DFT results

We ran GW (G0W0 from r²SCAN) on inverse spinel NiAl₂O₄ (Imma, orthorhombic) and found that its quasi-particle pole strength at the valence band top is 0.72 and its Z factor at the conduction band edge is 0.70.